DFT results

Formula	Symmetry	System	experiment	Functional	Remark	Result
Cs2Ni3S4	Fmmm	-	-	r²SCAN	-	heat capacity at constant volume (50 K) 67.5 J/(mol K); heat capacity at constant volume (100 K) 124.2 J/(mol K); heat capacity at constant volume (200 K) 183.6 J/(mol K); heat capacity at constant volume (298 K) 203.4 J/(mol K); heat capacity at constant volume (600 K) 218.7 J/(mol K); heat capacity at constant volume (1000 K) 222.3 J/(mol K)
Y5Fe	C2/m, no. 12	-	-	r²SCAN	-	energy above the ground-state hull 123 meV per atom; atomization energy per atom 4.09 eV per atom; D(EF) 0.78 per eV per atom; unrenormalized Sommerfeld coefficient γ0 10.98 mJ/(mol K²); ρ_calc 4.72 g/cm³
Ti2MoRu	P4/mmm, no. 123	-	-	r²SCAN	-	energy above the ground-state hull 61 meV per atom; atomization energy per atom 5.76 eV per atom; D(EF) 0.73 per eV per atom; unrenormalized Sommerfeld coefficient γ0 6.84 mJ/(mol K²); ρ_calc 8.08 g/cm³
Ni5InP	P4/mmm	-	-	PBEsol+DMFT	-	linear specific heat coefficient γ 4.669 mJ/(mol K²)
Cs3Pu4Br12	Immm	-	-	r2SCAN+rVV10	-	energy above the ground-state hull 26 meV per atom; atomization energy per atom 3.76 eV per atom; D(EF) 0.61 per eV per atom; unrenormalized Sommerfeld coefficient γ0 27.4 mJ/(mol K²); ρ_calc 5.08 g/cm³; spin-orbit-corrected formation energy per atom -1.862 eV per atom
Ru4Zn3	I4/mmm, no. 139	-	-	r²SCAN	-	energy above the ground-state hull 52 meV per atom; atomization energy per atom 4.28 eV per atom; D(EF) 0.59 per eV per atom; unrenormalized Sommerfeld coefficient γ0 9.66 mJ/(mol K²); ρ_calc 10.51 g/cm³
La2Co15Cu2	R-3m	-	-	r²SCAN	-	energy above the ground-state hull 55 meV per atom; atomization energy per atom 4.54 eV per atom; D(EF) 0.73 per eV per atom; unrenormalized Sommerfeld coefficient γ0 32.7 mJ/(mol K²); ρ_calc 8.41 g/cm³
CaScAlSiO6	C2, no. 5	-	-	r²SCAN	-	S_vib at 50 K 5 J/(mol K); S_vib at 100 K 28 J/(mol K); S_vib at 200 K 92 J/(mol K); S_vib at 298 K 152 J/(mol K); S_vib at 600 K 291 J/(mol K); S_vib at 1000 K 410 J/(mol K)
HfTi2C2	R-3m	-	-	PBEsol+DMFT	-	linear specific heat coefficient γ 6.270 mJ/(mol K²)
W3Co2Al3	P-62m, no. 189	(11-20) biaxial strain, ε = -2.4%	-	PBEsol+DMFT	-	linear specific heat coefficient γ 12.496 mJ/(mol K²)
MnFeCoAl	F-43m, no. 216	-	-	r²SCAN	-	energy above the ground-state hull 135 meV per atom; atomization energy per atom 4.22 eV per atom; D(EF) 0.59 per eV per atom; unrenormalized Sommerfeld coefficient γ0 5.60 mJ/(mol K²); ρ_calc 6.84 g/cm³
SrCa2RhIn	P4/mmm	-	-	r²SCAN	-	energy above the ground-state hull 91 meV per atom; atomization energy per atom 3.12 eV per atom; D(EF) 0.50 per eV per atom; unrenormalized Sommerfeld coefficient γ0 5.90 mJ/(mol K²); ρ_calc 4.08 g/cm³
Ag12TeO7	R-3, no. 148	-	-	r²SCAN	-	energy above the ground-state hull 61 meV per atom; atomization energy per atom 3.11 eV per atom; D(EF) 0.22 per eV per atom; unrenormalized Sommerfeld coefficient γ0 10.6 mJ/(mol K²); ρ_calc 8.66 g/cm³; spin-orbit-corrected formation energy per atom -0.280 eV per atom
Mg4AuSn	R-3m	-	-	r²SCAN	-	energy above the ground-state hull 61 meV per atom; atomization energy per atom 2.58 eV per atom; D(EF) 0.37 per eV per atom; unrenormalized Sommerfeld coefficient γ0 5.22 mJ/(mol K²); ρ_calc 4.81 g/cm³; spin-orbit-corrected formation energy per atom -0.339 eV per atom
Rh2PtAl3	P4/mmm, no. 123	-	-	PBEsol+DMFT	-	linear specific heat coefficient γ 7.764 mJ/(mol K²)
SnOS	I4/m, no. 87	-	-	PET-MAD, harmonic, on a structure that the potential relaxed and DFT didn't	-	upper-to-lower edge frequency ratio of the lowest phonon band gap (machine-learning potential, 1 if no gap) 1.02; vibrational zero-point energy calculated with a machine learning force field 52.9 meV per atom; harmonic lattice entropy at 298 K from ML force field phonons 69.9 J/(mol K)
MoW2Se3Te3	P3m1, no. 156	-	-	PBEsol+DMFT	-	linear specific heat coefficient γ 6.912 mJ/(mol K²)
K2AgPbBr6	P21/c, no. 14	-	-	r2SCAN+rVV10	-	energy above the ground-state hull 24 meV per atom; atomization energy per atom 2.90 eV per atom; D(EF) 0.22 per eV per atom; unrenormalized Sommerfeld coefficient γ0 5.2 mJ/(mol K²); ρ_calc 4.57 g/cm³; spin-orbit-corrected formation energy per atom -1.178 eV per atom
glassy Si42.86N57.14	-	-	-	r2SCAN+rVV10	a learned potential made the glass	phonon contribution to the entropy at 300 K 1.158 k_B per atom; zero-point energy 112 meV per atom
LaMg2Pd	Cmcm	-	-	r²SCAN	-	300 K volume 24.13 Å3/atom; ρ(300 K) 5.06 g/cm³; static bulk modulus 56 GPa; incompressibility at 0 K 55 GPa; incompressibility at 300 K 53 GPa; isobaric heat capacity at 300 K 98.4 J/(mol K)
corundum V2O3	R-3c	-	-	PBEsol+DMFT	-	linear specific heat coefficient γ 45.340 mJ/(mol K²)
Li2MgSi	P-43m, no. 215	element: Li	-	r2SCAN, harmonic	-	ratio of the frequencies just above and just below the lowest phonon gap in r2SCAN (1 for a gapless spectrum) 1; r2SCAN ZPE 48.4 meV per atom; S_vib(298 K, r2SCAN) 92.4 J/(mol K); average vibrational frequency of Li (r2SCAN) 296 cm^-1; mean force constant of Li (r2SCAN) 40 N/m; one-dimensional root-mean-square displacement of lithium at 0 K from r2SCAN 0.0991 Å
ZrCo4P2	P42/mnm, no. 136	(001) slab, d_slab = 7.0 Å	-	PBEsol+DMFT	-	linear specific heat coefficient γ 30.751 mJ/(mol K²)
K2ScUSe4	P2/m	-	-	r2SCAN+rVV10	-	energy above the ground-state hull 20 meV per atom; atomization energy per atom 4.60 eV per atom; D(EF) 0.07 per eV per atom; unrenormalized Sommerfeld coefficient γ0 1.28 mJ/(mol K²); ρ_calc 5.01 g/cm³; spin-orbit-corrected formation energy per atom -1.730 eV per atom
ordered Hf0.9375Zr0.0625	P-6m2, no. 187	-	-	r²SCAN	-	energy above the ground-state hull 4 meV per atom; atomization energy per atom 6.32 eV per atom; D(EF) 0.62 per eV per atom; unrenormalized Sommerfeld coefficient γ0 1.46 mJ/(mol K²); ρ_calc 12.81 g/cm³; spin-orbit-corrected formation energy per atom 0.001 eV per atom
YHfZr2N4	R3m, no. 160	-	-	r²SCAN	-	energy above the ground-state hull 25 meV per atom; atomization energy per atom 7.07 eV per atom; D(EF) 0.29 per eV per atom; unrenormalized Sommerfeld coefficient γ0 5.36 mJ/(mol K²); ρ_calc 8.43 g/cm³; spin-orbit-corrected formation energy per atom -1.946 eV per atom
Zr3TiFe2Al6	R3m, no. 160	-	-	PBEsol+DMFT	-	linear specific heat coefficient γ 59.32 mJ/(mol K²)
rock-salt TaC	Fm-3m, no. 225	-	heat capacity = 8.79 cal/(mol K) (298 K)	r2SCAN, quasi-harmonic to first order, at constant pressure, with the electrons' part, if any	-	CP (r²SCAN, T = 300 K) 38.0 J/(mol K)
Mg4RhPtSn2	P-6m2	-	-	r²SCAN	-	energy above the ground-state hull 0.0 meV per atom; atomization energy per atom 3.61 eV per atom; D(EF) 0.16 per eV per atom; unrenormalized Sommerfeld coefficient γ0 3.12 mJ/(mol K²); ρ_calc 6.79 g/cm³; spin-orbit-corrected formation energy per atom -0.545 eV per atom
NaY(SO4)2	P21/m, no. 11	-	-	r²SCAN	-	S_vib at 50 K 18 J/(mol K); S_vib at 100 K 65 J/(mol K); S_vib at 200 K 154 J/(mol K); S_vib at 298 K 224 J/(mol K); S_vib at 600 K 384 J/(mol K); S_vib at 1000 K 523 J/(mol K)
Ti4C3P	P63/mmc, no. 194	-	-	r²SCAN	-	energy above the ground-state hull 2 meV per atom; atomization energy per atom 6.68 eV per atom; D(EF) 0.31 per eV per atom; unrenormalized Sommerfeld coefficient γ0 5.76 mJ/(mol K²); ρ_calc 4.73 g/cm³
La2Co2Sn	C2/c, no. 15	-	-	r²SCAN	-	energy above the ground-state hull 169 meV per atom; atomization energy per atom 4.40 eV per atom; D(EF) 0.64 per eV per atom; unrenormalized Sommerfeld coefficient γ0 7.60 mJ/(mol K²); ρ_calc 7.42 g/cm³; spin-orbit-corrected formation energy per atom -0.290 eV per atom